Calculated properties

CdHfAs2 (#166) was studied in HSE06, where its cell volume (hexagonal axes, Z = 3) equals 261.8 Å³.
Ti2Sn2Te3SSe4 (#1) was studied in optPBE-vdW, where its cell volume V equals 395.5 Å³ and its number of atoms in the cell equals 12.
Within r2SCAN, Pr2RuIrSi2 (#115) is found to have a unit cell volume of 124.9 Å³ and a number of formula units Z of 1.
Within MACE-MPA-0 (machine-learned potential), Hg3Zn2Se2Te3 (#160) is found to have a unit-cell volume (hexagonal axes) of 948.8 Å³, a number of formula units Z of 3 and a volume per atom of 31.63 Å³.
Within PBE+D3(BJ), zinc germanium dinitride (#187) is found to have a cell volume V of 51.74 Å³, a number of formula units Z of 1 and a volume per atom of 12.93 Å³.
Gd3Cd7 (#65) was studied in PBEsol, where its unit cell volume equals 460.9 Å³, its number of atoms in the cell equals 20 and its volume per atom equals 23.05 Å³.
Within WC, Sn3SbO4F3 (#146) is found to have a cell volume (hexagonal axes) of 566.5 Å³ and a number of atoms in the cell of 33.
Within rMS-RPBEl, TaAl (#198) is found to have a unit-cell volume of 137.2 Å³, a number of formula units Z of 4 and a volume per atom of 17.15 Å³.